Simulation summary

- ε-InSe (space group P-6m2): r²SCAN hole Fröhlich polaron binding energy 15 meV, binding energy E_b of the Frohlich electron polaron 7 meV
- chalcopyrite copper gallium sulfide (space group I-42d): r²SCAN hole Fröhlich polaron binding energy 20 meV, binding energy E_b of the Frohlich electron polaron 10 meV
- Zn2SeS (space group R3m): r²SCAN hole Fröhlich polaron binding energy 33 meV, binding energy E_b of the Frohlich electron polaron 17 meV